First-principles data

PBEsol gives Li3LaAg4 [R-3m] a volume of the conventional unit cell (hexagonal axes, 24 atoms) of 452.9 Å³.
LDA gives PbHgI₄ [R3̄m] a volume of the conventional unit cell (hexagonal axes, 18 atoms) of 661.1 Å³ and a volume per atom of 36.73 Å³.
PBEsol predicts that SrCa [P4/mmm] (remark: doubtful) has a volume of the conventional unit cell (2 atoms) of 92.17 Å³.
PBEsol gives Ti₄NO [I4₁md] a volume of the conventional unit cell of 287.5 Å³ and a number of atoms in the cell of 24.